According to HSE06, an Ir dopant on a Si site (IrSi) in Si₄N₂O₅ glass (site-averaged) (remark: this method missed its lab check in oxides; a learned potential made the glass; HSE06 spreads holes too much in silica) has a vertical level position in the gap measured from E_V, charge change -2 to -1 of 3.08 eV and a vertical CTL (-2 → -1) depth from the CBM of 2.37 eV.
At the HSE06 level, a Re dopant on an Al site (ReAl) in Al₂O₃ glass (site-averaged) (remark: this method missed its lab check; a learned potential made the glass) shows a vertical level position in the gap measured from E_V, charge change +1 to 0 of 4.84 eV, a vertical CTL (+1 → 0) depth from the CBM of 0.63 eV, a vertical level position in the gap measured from E_V, charge change 0 to +1 of 2.21 eV, a vertical CTL (0 → +1) depth from the CBM of 3.26 eV, a vertical level position in the gap measured from E_V, charge change -1 to 0 of 2.80 eV and a vertical CTL (-1 → 0) depth from the CBM of 2.66 eV.
According to HSE06, Ir on Si's site in amorphous SiO2 (mean over sites) (remark: this method missed its lab check; a learned potential made the glass; HSE06 spreads holes too much in silica) has a vertical level position in the gap measured from E_V, charge change +1 to 0 of 3.17 eV, a vertical CTL (+1 → 0) depth from the CBM of 4.32 eV, a vertical level position in the gap measured from E_V, charge change 0 to +1 of 0.70 eV, a vertical CTL (0 → +1) depth from the CBM of 6.80 eV, a vertical level position in the gap measured from E_V, charge change 0 to -1 of 5.40 eV and a vertical CTL (0 → -1) depth from the CBM of 2.09 eV.
According to HSE06, holes trapped by the film itself in Sc₂O₃ glass (site-averaged) (remark: this method missed its lab check; a learned potential made the glass; only 1 of 6 sites gave a value) has a vertical level position in the gap measured from E_V, charge change +2 to +1 of 5.40 eV, a vertical CTL (+2 → +1) depth from the CBM of 0.19 eV, a vertical level position in the gap measured from E_V, charge change +1 to +2 of -0.61 eV and a vertical CTL (+1 → +2) depth from the CBM of 5.93 eV.
According to HSE06, an interstitial H atom (Hᵢ) in LaAlO₃ glass (site-averaged) (remark: this method missed its lab check; a learned potential made the glass) has a vertical level position in the gap measured from E_V, charge change 0 to +1 of 3.42 eV, a vertical CTL (0 → +1) depth from the CBM of 1.84 eV, a vertical level position in the gap measured from E_V, charge change -1 to 0 of 0.30 eV and a vertical CTL (-1 → 0) depth from the CBM of 4.98 eV.
According to HSE06, holes trapped by the film itself in amorphous Al2SiO5 (mean over sites) (remark: this method missed its lab check; a learned potential made the glass; HSE06 spreads holes too much in silica; only 3 of 6 sites gave a value) has a vertical level position in the gap measured from E_V, charge change +2 to +1 of 5.04 eV and a vertical CTL (+2 → +1) depth from the CBM of 0.75 eV.
According to HSE06, electrons trapped by the film itself in ZnSnO₃ glass (site-averaged) (remark: this method missed its lab check; a learned potential made the glass; only 1 of 6 sites gave a value) has a vertical level position in the gap measured from E_V, charge change -2 to -1 of 1.88 eV and a vertical CTL (-2 → -1) depth from the CBM of 0.78 eV.
At the HSE06 level, an interstitial Ti atom (Tiᵢ) in Ta₂O₅ glass (site-averaged) (remark: this method missed its lab check; a learned potential made the glass) shows a vertical level position in the gap measured from E_V, charge change +4 to +3 of 3.95 eV, a vertical CTL (+4 → +3) depth from the CBM of 0.94 eV, a vertical level position in the gap measured from E_V, charge change +3 to +4 of 1.42 eV, a vertical CTL (+3 → +4) depth from the CBM of 3.46 eV, a vertical level position in the gap measured from E_V, charge change +2 to +3 of 2.64 eV and a vertical CTL (+2 → +3) depth from the CBM of 2.25 eV.
According to HSE06, a Eu dopant on an Al site (EuAl) in Al₃NO₃ glass (site-averaged) (remark: this method missed its lab check in oxides; a learned potential made the glass) has a vertical level position in the gap measured from E_V, charge change 0 to -1 of 4.07 eV, a vertical CTL (0 → -1) depth from the CBM of 0.50 eV, a vertical level position in the gap measured from E_V, charge change -1 to 0 of 1.84 eV and a vertical CTL (-1 → 0) depth from the CBM of 2.73 eV.
At the HSE06 level, a P dopant on a N site (PN) in SiN₁.₃₃₃ glass (site-averaged) (remark: this method missed its lab check in oxides; a learned potential made the glass; only 3 of 6 sites gave a value) shows a vertical level position in the gap measured from E_V, charge change 0 to +1 of 0.35 eV, a vertical CTL (0 → +1) depth from the CBM of 3.80 eV, a vertical level position in the gap measured from E_V, charge change -1 to 0 of 1.37 eV and a vertical CTL (-1 → 0) depth from the CBM of 2.99 eV.
According to HSE06, interstitial Cu in amorphous Nb2O5 (mean over sites) (remark: this method missed its lab check; a learned potential made the glass) has a vertical level position in the gap measured from E_V, charge change +3 to +2 of 2.25 eV, a vertical CTL (+3 → +2) depth from the CBM of 2.07 eV, a vertical level position in the gap measured from E_V, charge change +2 to +1 of 4.01 eV, a vertical CTL (+2 → +1) depth from the CBM of 0.31 eV, a vertical level position in the gap measured from E_V, charge change +1 to +2 of 1.10 eV and a vertical CTL (+1 → +2) depth from the CBM of 3.22 eV.
According to HSE06, electrons trapped by the film itself in GeO₂ glass (site-averaged) (remark: this method missed its lab check; a learned potential made the glass; often inside a band) has a vertical level position in the gap measured from E_V, charge change -1 to -2 of 6.15 eV and a vertical CTL (-1 → -2) depth from the CBM of -0.96 eV.
According to HSE06, a Sn dopant on a Si site (SnSi) in Si₂N₂O glass (site-averaged) (remark: this method missed its lab check in oxides; a learned potential made the glass; often inside a band) has a vertical level position in the gap measured from E_V, charge change 0 to -1 of 4.70 eV, a vertical CTL (0 → -1) depth from the CBM of -0.02 eV, a vertical level position in the gap measured from E_V, charge change -1 to -2 of 4.76 eV and a vertical CTL (-1 → -2) depth from the CBM of -0.08 eV.
According to HSE06, a F dopant on an O site (FO) in Al₂MgO₄ glass (site-averaged) (remark: this method missed its lab check; a learned potential made the glass) has a vertical level position in the gap measured from E_V, charge change 0 to +1 of 2.70 eV and a vertical CTL (0 → +1) depth from the CBM of 2.46 eV.
At the HSE06 level, S on O's site in amorphous TeO2 (mean over sites) (remark: this method missed its lab check; a learned potential made the glass) shows a vertical level position in the gap measured from E_V, charge change +1 to 0 of 2.06 eV, a vertical CTL (+1 → 0) depth from the CBM of 1.87 eV, a vertical level position in the gap measured from E_V, charge change -1 to 0 of 1.48 eV and a vertical CTL (-1 → 0) depth from the CBM of 2.45 eV.
At the HSE06 level, a C dopant on an O site (CO) in InGaZnO₄ glass (site-averaged) (remark: this method missed its lab check; a learned potential made the glass) shows a vertical level position in the gap measured from E_V, charge change +1 to +2 of 0.96 eV, a vertical CTL (+1 → +2) depth from the CBM of 1.72 eV, a vertical level position in the gap measured from E_V, charge change 0 to +1 of 1.27 eV, a vertical CTL (0 → +1) depth from the CBM of 1.41 eV, a vertical level position in the gap measured from E_V, charge change -1 to 0 of 1.03 eV and a vertical CTL (-1 → 0) depth from the CBM of 1.65 eV.